Calculated properties

DFT-PBEsol predicts that Sr₂NiO₂Cl₂ (I4/mmm) (spins alternating (001) planes) has a density of states within about 0.4 eV of the Fermi level of 0.441 states/eV per atom, a largest spin moment on one atom of 0.345 μB and an energy relative to the ferromagnetic start of 5.93 meV per Ni atom.

rev-vdW-DF2 predicts that Ir₆Cd₃Al₂Ga (Cmmm) has a density of states within about 0.4 eV of the Fermi level of 0.454 states/eV per atom.

DFT-HSE06 predicts that Ti₂Co₃NiAl₁₀ (Amm2) (+1.6% uniaxial strain along [010]) has a density of states within about 0.4 eV of the Fermi level of 0.294 states/eV per atom, an energy relative to the unstrained cell of 2.864 meV/atom and a uniaxial stress, positive in tension of 4.079 GPa.

HISS gives HfNb2C2 (C2/m) a density of states within about 0.4 eV of the Fermi level of 0.238 states/eV per atom.

DFT-r2SCAN gives C substituting for N (next to 2 Mg and 4 Zr) in MgZr₄N₅ (I4/m) (1 in 15) a density of states within about 0.4 eV of the Fermi level of 0.217 states/eV per atom.

DFT-PBEsol gives a neutral vacant Hf site in HfZr₂N₃ (P-6m2) (48-atom cell) a density of states within about 0.4 eV of the Fermi level of 0.260 states/eV per atom.

rev-vdW-DF2 gives HfTi4S10 (P-3m1) (-1.5% biaxial strain in the (0001) plane) a density of states within about 0.4 eV of the Fermi level of 0.221 states/eV per atom, an energy relative to the unstrained cell of 4.561 meV/atom and a mean in-plane stress, positive in tension of -2.450 GPa.

DFT-HSE06 predicts that a neutral Mo-on-Ge antisite defect (next to 4 Ge, 3 Mo and 1 Ta) in TaMo₃Ge₇Si (Pm) (24-atom cell) has a density of states within about 0.4 eV of the Fermi level of 0.184 states/eV per atom.